PET-OMAD-S (machine-learned potential) predicts that HfNbC2 (space group R-3m) has a volume of the conventional unit cell (hexagonal axes, Z = 6) of 278.2 Å³. r²SCAN predicts that Cu4Zr2Se3S3 (space group Cm) has a cell volume V of 483.8 Å³ and a number of formula units Z of 2. EAM (force field) gives PtNi (space group Pmmn) a volume of the conventional unit cell of 50.75 Å³ and a number of formula units Z of 2. r²SCAN+rVV10 predicts that Ba2CaBi2 (space group Pnma) has a unit cell volume of 797.0 Å³ and a number of formula units Z of 4. PBEsol gives RuIr2Si6 (space group P-3m1) a unit cell volume of 136.2 Å³ and a number of formula units Z of 1. r²SCAN gives Sr3ZnGa3 (space group C2/m) a volume of the conventional unit cell (Z = 4) of 776.2 Å³. r²SCAN predicts that Li4GeSi (space group Amm2) has a volume of the conventional unit cell of 177.2 Å³ and a number of atoms in the cell of 12. r²SCAN+rVV10 predicts that Mg2ScAlSe5 (space group P3m1) has a volume of the unit cell (Z = 1) of 203.9 Å³ and a volume per atom of 22.66 Å³. rVV10 gives NbIr (space group P4/mmm) a volume of the unit cell (2 atoms) of 33.33 Å³. PET-OMAD-S+D3(BJ) (machine-learned potential) predicts that Y4Te3SeS3 (space group C2) has a cell volume V of 574.4 Å³ and a number of formula units Z of 2. non-SCC DFTB (tight binding) predicts that SiO2 (silica) (space group P2_1/c) has a cell volume V of 318.2 Å³, a number of formula units Z of 8 and a volume per atom of 13.26 Å³. PET-OMat-S (machine-learned potential) predicts that MnCd3 (space group P4/mmm) (remark: doubtful: it relaxed to a cell whose proportions differ from the given one's by over 8%) has a unit cell volume (Z = 1) of 72.53 Å³.